Computed values

r²SCAN predicts that Ag$_{3}$Ge$_{5}$As$_{2}$P$_{4}$ in I-42m has a formation energy of -0.04 eV per atom.
r²SCAN+rVV10 gives C$_{10}$H$_{12}$FeN$_{6}$O$_{2}$PdS$_{4}$ in P-1 an electron mass (at 8° from [1−10]) of 0.43 m_e, an electron mass (at 4° from c) of 0.91 m_e and an electron mass (at 13° from [110]) of 4.5 m_e.
r²SCAN+rVV10 with HSE06 band edges predicts that a S-on-Hg antisite (SHg) in HgCd$_{2}$S$_{3}$ in Cc (at the chemical potential limit most favorable to the defect) (remark: further charges may be stable) has a formation energy with Fermi level in mid gap of 2.02 eV.
r²SCAN+rVV10 predicts that BaNi$_{2}$Ge$_{2}$O$_{7}$ in I4/mmm (remark: not the ground state) has a net magnetic moment of 0.33 μB per atom.
PET-MAD-S 1.6 (machine-learned potential) gives Sc$_{2}$GaP in R-3m a lowest optical phonon at the zone centre (negative if imaginary) of 124.9 cm⁻¹.
r²SCAN+D3(BJ) gives TiNBr in R-3m a hole mass (harmonic mean over directions) of 1.096 m_e.
r²SCAN gives LaAuSb2 in P4/nmm a lowest optical phonon at the zone centre (negative if imaginary) of 28.26 cm⁻¹.
r²SCAN predicts that 2H-AuAlO2 in P63/mmc has a distance to the next valence band of 0.00 eV.
r²SCAN gives HfFeGe$_{2}$ in P4/nmm a states at the Fermi level per eV per atom of its element (Hf 5d) of 0.50, a states at the Fermi level per eV per atom of its element (Fe 3d) of 0.50, a states at the Fermi level per eV per atom of its element (Ge 4s) of 0.015 and a states at the Fermi level per eV per atom of its element (Ge 4p) of 0.21.
r²SCAN gives LaCuO$_{3}$ in R-3c (uniaxial strain ∥ [11-20]: +2.4%, transverse dimensions constant) a lowest optical phonon at the zone centre (negative if imaginary) of 51.18 cm⁻¹.
r²SCAN gives PmCoH$_{6}$ in R-3m a distance to the next valence band of 0.00 eV.
r²SCAN with spin–orbit coupling gives hole transport in BeCdSn$_{2}$As$_{4}$ in I-42m (remark: The undoped crystal's own electrons and holes change the coefficient by 10 μV/K or more up to 10¹⁹ per cm³ at 600 K and up to 10²⁰ at 900 K, and the second set's often at heavier doping and lower temperature too. Those values, of which some even have their sign reversed, hang on the gap, and on giving electrons and holes the same relaxation time. r2SCAN usually makes a gap too narrow. HSE06 gives these bands a gap of 0.60 eV) a highest power factor over relaxation time (with a coefficient of at least 100 microvolt per K, 300 K) of 6.6 ×10¹⁰ W/(m K² s) and a highest power factor over relaxation time (with a coefficient of at least 100 microvolt per K, 600 K) of 28 ×10¹⁰ W/(m K² s).
r²SCAN gives BaCa2WN4 in Pmn21 (remark: signs depend on the cell's orientation) a Pockels coefficient (r33) of 4.09 pm/V, a Pockels coefficient (r51) of -1.89 pm/V, a Pockels coefficient (r42) of -1.87 pm/V, a Pockels coefficient (r13) of -1.86 pm/V and a Pockels coefficient (r23) of -1.68 pm/V.
r²SCAN+rVV10 predicts that Fm-3m LiCl(100) on C2/m Al2O3(100) has a work of separation of 0.272 J/m², a shortest distance across of 2.92 Å and an interface dipole of -0.0716 eV.
r²SCAN predicts that Rh$_{3}$Te$_{2}$ in Ibam has an absorption of a small sphere in water (400 to 700 nm) of 13 μm²/μm³ and an absorption of a small sphere in water (700 to 1350 nm) of 4.6 μm²/μm³.
r²SCAN predicts that Mg$_{2}$RhSi in P6$_{3}$/mmc has a colour CIELAB (L*) of 79, a colour CIELAB (a*) of -4, a colour CIELAB (b*) of 0.00 and a colour CIELAB (C*) of 4.